DFT results

crystal	symmetry	method	mean atomic volume [Å³/atom]
Rh₃Ca₂Sb	R3̄m, rhombohedral	r2SCAN	19.0
GaCdTlCs₂Te₄	P2₁2₁2₁, orthorhombic	HSE06	41.5
CoInGe	P4/nmm	PBEsol	16.2
AmRa₂B₆O₁₂	R3̄, rhombohedral	r2SCAN	13.8
K3PuBr7	Cm	r2SCAN+rVV10	35.2
Pd₂Ni₂Ti₂HfAs₄	Pm, monoclinic	r2SCAN	16.0
SnGe₅Si	Cc, monoclinic	r2SCAN	23.9
Ni₄TiHf₃Ge₄	I4̄2m, tetragonal	r2SCAN	16.0